At the r²SCAN level, alpha-NaCoO2 shows a density of 5.10 g cm⁻³, an energy above the convex hull of competing phases of -52 meV per atom and a cohesive energy per atom of 4.46 eV per atom.